Computed values

According to MACE-MPA-0 (machine-learned potential), In5As3Sb2 in I-4m2, #119 has a unit cell volume of 643.9 Å³, a number of formula units Z of 2 and a volume per atom of 32.20 Å³.
At the r2SCAN+U level, FeScAl(PO4)3 in R3c shows a unit cell volume (hexagonal axes) of 1272 Å³ and a number of formula units Z of 6.
At the DFT (PBEsol) level, B6NP4As in P3m1 shows a unit cell volume (Z = 1) of 131.9 Å³.
At the r2SCAN+rVV10 level, TaPtSe2Te2 in P-3m1, #164 shows a unit cell volume (Z = 1) of 147.3 Å³.
According to r2SCAN meta-GGA, Mo26Sb in R-3m, #166 has a unit cell volume (hexagonal axes) of 1295 Å³ and a number of formula units Z of 3.
At the DFT (PBE) level, AuNiSe2 in Amm2, #38 shows a unit cell volume (Z = 6) of 543.3 Å³ and a volume per atom of 22.64 Å³.
At the r2SCAN+D3(BJ) level, Mg2Ga2Te2Se3 in P-3m1, #164 shows a unit cell volume of 228.1 Å³ and a number of atoms in the cell of 9.
According to DFT (PBEsol), perovskite strontium stannate in Pnma, #62 has a unit cell volume (20 atoms) of 264.5 Å³.
At the optB88-vdW level, MnTe in P63/mmc (remark: doubtful: it relaxed to a cell whose proportions differ from the given one's by over 8%) shows a unit cell volume of 95.12 Å³ and a number of formula units Z of 2.
At the DFT (PBEsol) level, V3Mn2Fe in P-3m1, #164 shows a unit cell volume of 68.22 Å³, a number of formula units Z of 1 and a volume per atom of 11.37 Å³.
At the PBEsol+D3 level, Ca2SCl2 in P-3m1, #164 shows a unit cell volume of 120.9 Å³ and a number of formula units Z of 1.
According to r2SCAN meta-GGA, LiBiBO3 in P-1, #2 has a unit cell volume of 163.3 Å³ and a number of atoms in the cell of 12.
At the GFN1-xTB (tight binding) level, Nb11Ta in Cmmm, #65 shows a unit cell volume of 452.2 Å³ and a number of formula units Z of 2.
At the rev-vdW-DF2 level, Ge2S3Se in P3m1, #156 shows a unit cell volume of 246.2 Å³ and a number of formula units Z of 2.
According to r2SCAN meta-GGA, Zr24Sn7PoO64 in P-43m, #215 has a unit cell volume (96 atoms) of 1085 Å³ and a volume per atom of 11.30 Å³.
According to r2SCAN+rVV10, Li2ZnSb in F-43m has a unit cell volume (16 atoms) of 296.0 Å³.
According to DFT (PBE), Zr2NbAl9 in C2/m, #12 has a unit cell volume of 410.3 Å³ and a number of formula units Z of 2.
According to DFT (PBEsol), CsCdAlP2 in C2/m, #12 has a unit cell volume of 551.5 Å³ and a number of formula units Z of 4.
At the r2SCAN+rVV10 level, AgRhTe4 in Cmcm shows a unit cell volume of 624.0 Å³, a number of formula units Z of 4 and a volume per atom of 26.00 Å³.
According to r2SCAN meta-GGA, KSrFe4As4 in P4/mmm, #123 has a unit cell volume of 207.8 Å³, a number of formula units Z of 1 and a volume per atom of 20.78 Å³.
According to r2SCAN meta-GGA, GaAlP2 in Pmc21, #26 has a unit cell volume of 163.4 Å³ and a number of formula units Z of 2.
At the PBE+U level, V3Ag4ZnO8 in C2/m, #12 shows a unit cell volume of 413.1 Å³, a number of formula units Z of 2 and a volume per atom of 12.91 Å³.
At the r2SCAN meta-GGA level, Cu5RuO4 in P2/m shows a unit cell volume (20 atoms) of 229.2 Å³ and a volume per atom of 11.46 Å³.
According to r2SCAN meta-GGA, BaCuP in P63/mmc, #194 has a unit cell volume of 139.9 Å³ and a number of formula units Z of 2.